1. UVN3 [Pnma]: PBE volume of the unit cell 218.6 Å³, number of atoms in the cell 20, volume per atom 10.93 Å³
2. AgCN [R3m]: r2SCAN+rVV10 volume of the unit cell (hexagonal axes, Z = 3) 150.7 Å³
3. Sc2IrSi2 [C2/m]: r2SCAN volume of the unit cell (20 atoms) 340.8 Å³
4. Li7Sn2 [Cmmm]: PET-OMAD-S (machine-learned potential) volume of the unit cell 619.3 Å³, number of atoms in the cell 36, volume per atom 17.20 Å³
5. In(SeO4)(OH) [Pnma]: r2SCAN volume of the unit cell (32 atoms) 415.7 Å³
6. BaZnO2 [I-42d]: r2SCAN volume of the unit cell (Z = 4) 251.7 Å³
7. Cs2Li3InO4 [P42/nnm]: r2SCAN volume of the unit cell 322.8 Å³, number of atoms in the cell 20
8. Ba6Bi3S2 [I4/mmm]: PBEsol volume of the unit cell (22 atoms) 936.4 Å³
9. Ba2SnSbAs [P21/m]: r2SCAN+rVV10 volume of the unit cell 383.3 Å³, number of formula units Z 2
10. BaPb2F6 [P-6]: HSEsol volume of the unit cell 141.9 Å³, number of formula units Z 1, volume per atom 15.77 Å³
11. A15 Nb3Au: LDA volume of the unit cell (8 atoms) 135.5 Å³
12. Mg2C3 [C2/m]: HSEsol volume of the unit cell (10 atoms) 106.6 Å³
13. AlSi6 [I41/amd]: r2SCAN volume of the unit cell 586.3 Å³, number of atoms in the cell 28
14. K2MgB4N4H20 [I41/a]: r2SCAN volume of the unit cell 1219 Å³, number of formula units Z 4
15. In2Ga3AlP6 [Pm]: GFN1-xTB (tight binding) volume of the unit cell (Z = 1) 279.0 Å³
16. RbKNaRhH6 [P3m1]: rev-vdW-DF2 volume of the unit cell 168.8 Å³, number of atoms in the cell 10
17. CaMg2Bi2 [P-3m1]: B3LYP volume of the unit cell (Z = 1) 155.3 Å³
18. B1 ScS: r2SCAN volume of the unit cell (8 atoms) 141.4 Å³
19. In3GaO6 [R3]: PBEsol volume of the unit cell (hexagonal axes) 357.3 Å³, number of formula units Z 3
20. Pr2Cu2Ge3 [Cmcm]: r2SCAN volume of the unit cell 554.1 Å³, number of atoms in the cell 28, volume per atom 19.79 Å³
21. Ni2MnIn [Fm-3m]: PBE volume of the unit cell (Z = 4) 222.6 Å³
22. BiInSe3 [C2/m]: PET-OMat-S+D3(BJ) (machine-learned potential) volume of the unit cell 531.5 Å³, number of formula units Z 4, volume per atom 26.58 Å³
23. Zr2SnC MAX phase: r2SCAN volume of the unit cell 144.6 Å³, number of atoms in the cell 8
24. KAuCl2 [P63/mmc]: HISS+SOC volume of the unit cell 308.3 Å³, number of formula units Z 2